DFT results

Task: estimate the DFT (r2SCAN) result for Mg3Ni2IrIn3 (P-62m, no. 189).
Answer: energy above the convex hull 104 meV per atom, cohesion energy 3.38 eV per atom, Fermi-level density of states 0.42 per eV per atom, unenhanced Sommerfeld coefficient γ 8.91 mJ/(mol K²), density 7.87 g/cc and formation energy per atom including spin-orbit coupling -0.185 eV per atom

Q: What does DFT (r2SCAN) give for Y2NiS (Cmcm, no. 63)?
A: The energy above the convex hull is 11 meV per atom, the cohesion energy is 5.29 eV per atom, the Fermi-level density of states is 0.65 per eV per atom, the unenhanced Sommerfeld coefficient γ is 6.16 mJ/(mol K²) and the density is 5.34 g/cc.

Q: What does DFT (r2SCAN) give for SmPd2As2 (I4/mmm, no. 139)?
A: The energy above the convex hull is 57 meV per atom, the Fermi-level density of states is 0.27 per eV per atom, the unenhanced Sommerfeld coefficient γ is 3.20 mJ/(mol K²) and the density is 9.08 g/cc.

Q: What does r2SCAN+rVV10 give for InBi2 (P6/mmm, no. 191)?
A: The energy above the convex hull is 101 meV per atom, the cohesion energy is 2.51 eV per atom, the Fermi-level density of states is 0.47 per eV per atom, the unenhanced Sommerfeld coefficient γ is 3.33 mJ/(mol K²), the density is 9.67 g/cc and the formation energy per atom including spin-orbit coupling is 0.080 eV per atom.